Computed values

Crystal  Symmetry  Method  me* [m_e]
Tl3MnCl5  I4/mcm, tetragonal  r²SCAN+U+rVV10  1.10
SrBe2As2  P-3m1  DFT (r2SCAN)  0.43